{"compound": "CaNi2As2", "space_group": "I4/mmm", "method": "r2SCAN", "critical temperature for superconductivity with Coulomb parameter μ* = 0.10 [K]": 1.3, "critical temperature for superconductivity with Coulomb parameter μ* = 0.16 [K]": 0.45}
{"compound": "NiMnTe₃", "space_group": "R3̄", "method": "r2SCAN", "first-neighbor distance r(Ni–Te) [Å]": 2.62, "first-neighbor distance r(Mn–Te) [Å]": 2.74}
{"compound": "MgBe2Se3", "space_group": "Cmc21", "system": "temperature: 300", "method": "r2SCAN+rVV10", "κ_L along c at 300 K (r2SCAN-BTE) [W/m·K]": 20.75}
{"compound": "Hg₃CdTe₄", "space_group": "Pmn2₁", "method": "r2SCAN+rVV10", "cell volume per atom [Å3/atom]": 35}
{"compound": "GaMoO₄F", "space_group": "P4/nmm", "method": "HSE06", "computed min. direct gap [eV]": 4.747}
{"compound": "Zr₂SeS₃", "space_group": "C2/m", "system": "free holes", "method": "HSE06 + spin-orbit coupling", "Seebeck coefficient at 300 K and a carrier concentration of 1e+18 cm⁻³ [μV K⁻¹]": 456, "Seebeck coefficient at 300 K and a carrier concentration of 1e+19 cm⁻³ [μV K⁻¹]": 268, "Seebeck coefficient at 300 K and a carrier concentration of 1e+20 cm⁻³ [μV K⁻¹]": 140, "Seebeck coefficient at 300 K and a carrier concentration of 1e+21 cm⁻³ [μV K⁻¹]": 42}
{"compound": "largely disordered Cu₃Ba deposited on amorphous Al₂O₃, with 4.5 interfacial O atoms per nm²", "method": "r2SCAN", "remark": "a learned potential made the glass", "metal work function after separation from the dielectric [eV]": 2.361}
{"compound": "C18H15N3O4", "space_group": "P-1", "method": "r2SCAN+rVV10", "electron DOS effective mass [m0]": 8.7, "N_c at 300 K [per cm³]": 6.4e+20, "E_CB2 − E_CB1 [eV]": 0.03, "effective mass of holes [m0]": 6.8, "hole density-of-states effective mass [m0]": 6.7, "effective density of states at the valence band edge at 300 K [per cm³]": 4.4e+20}
{"compound": "Co₂Pt₂PdNi", "space_group": "P4mm", "system": "+0.75% (001) biaxial strain", "method": "PBEsol", "magnetic moment [μB per atom]": 0.9}
{"compound": "CaLaPuO₆", "space_group": "P3̄1c", "method": "r2SCAN+U", "magnitude of the La quadrupole coupling constant [MHz]": 22.3, "highest La NQR frequency [MHz]": 4.78, "V_zz(O) [×10²¹ V/m²]": 5.10, "EFG asymmetry (O)": 0.07, "magnitude of the O quadrupole coupling constant [MHz]": 3.16, "highest O NQR frequency [MHz]": 0.947}
{"compound": "K₂PdF₄", "space_group": "C2/m", "method": "r2SCAN", "root-mean-square displacement of fluorine atoms along a at 298 K [Å]": 0.155, "rms displacement u_rms of F along [010] at T = 298 K [Å]": 0.127, "√⟨u_c²⟩ of F at 298 K [Å]": 0.151}
{"compound": "C₂I₂F₄", "space_group": "P2₁/c", "method": "r2SCAN+rVV10 shifted to the HSE06 gap", "optical absorption edge at 1 μm⁻¹ (direct transitions only) [eV]": 4.08, "computed offset of the absorption onset above the band gap [eV]": 0.05, "optical absorption edge at 10 μm⁻¹ (direct transitions only) [eV]": 4.12, "direct contribution to the absorption coefficient at 589 nm [per μm]": 0.00, "ideal solar cell efficiency for a 0.5 μm thick absorber with direct absorption only [%]": 0.0}
{"compound": "LiSmCu2P2", "space_group": "P-3m1", "system": "holes", "method": "r2SCAN + spin-orbit coupling", "remark": "The undoped crystal's own electrons and holes change the coefficient by 10 μV/K or more up to 10²¹ per cm³ at 300 K, up to 10²¹ at 600 K and up to 10²¹ at 900 K, and the second set's often at heavier doping and lower temperature too. Those values, of which some even have their sign reversed, hang on the overlap, and on giving electrons and holes the same relaxation time. r2SCAN can close a real gap. In the DFT code and without spin-orbit coupling, HSE06 gives these bands no gap", "Seebeck coefficient at 300 K and a carrier concentration of 1e+18 cm⁻³ [μV K⁻¹]": -4, "Seebeck coefficient at 300 K and a carrier concentration of 1e+19 cm⁻³ [μV K⁻¹]": -4, "Seebeck coefficient at 300 K and a carrier concentration of 1e+20 cm⁻³ [μV K⁻¹]": -3, "Seebeck coefficient at 300 K and a carrier concentration of 1e+21 cm⁻³ [μV K⁻¹]": 12}
{"compound": "LaSi contact on Si(100)", "method": "r2SCAN with HSE06 band edges", "electron barrier height [eV]": 0.222, "hole barrier height [eV]": 0.897}
{"compound": "SrLa₂Bi₉", "space_group": "P4/mmm", "method": "r2SCAN+rVV10", "Sr 4d PDOS at E_F (states/eV/Sr atom)": 0.23, "La 5d PDOS at E_F (states/eV/La atom)": 0.45, "La 4f PDOS at E_F (states/eV/La atom)": 0.20, "Bi 6s PDOS at E_F (states/eV/Bi atom)": 0.035, "Bi 6p PDOS at E_F (states/eV/Bi atom)": 0.50}
{"compound": "beta-Ga₂O₃", "space_group": "C2/m", "system": "bismuth-on-gallium substitution (BiGa), Wyckoff position 4i (0.34, 0, 0.19)", "method": "HSE06", "remark": "further charges may be stable", "ZPL position for electron capture by a center of charge +1 [eV]": 2.19, "d_FC (electron capture, initial charge state +1) [eV]": 0.98, "mean energy of the phonons coupled to electron capture by a center of charge +1 [meV]": 75, "lower limit of the Huang-Rhys parameter for electron capture at q = +1": 13.0, "classical barrier for nonradiative electron capture in the +1 charge state [eV]": 0.37, "PL peak position for radiative electron capture by the +1 charge state [eV]": 1.21}